Q: What does GGA-PBE give for SnCO₄ (I4̄)?
A: The volume of the conventional unit cell is 157.7 Å³, the number of atoms in the cell is 12 and the volume per atom is 13.14 Å³.

Q: What does rVV10 give for CdCoS2 (P-4m2) (remark: not the ground state)?
A: The volume of the conventional unit cell is 84.56 Å³ and the number of atoms in the cell is 4.